Simulation summary

## Ca2Sc2Si2O in I4/mmm
DFT (PBEsol) results
unit-cell volume: 279.3 Å³
number of formula units Z: 2

## NbAl in Cmmm
DFT (PBEsol) results
unit-cell volume (Z = 6): 197.1 Å³
volume per atom: 16.43 Å³

## Lu2ScAlO6 in P4/mmm
SevenNet-0 (machine-learned potential) results
unit-cell volume: 113.3 Å³
number of formula units Z: 1
volume per atom: 11.33 Å³

## ZnAlGaSe2STe in P1
DFT (PBEsol) results
unit-cell volume: 170.8 Å³
number of formula units Z: 1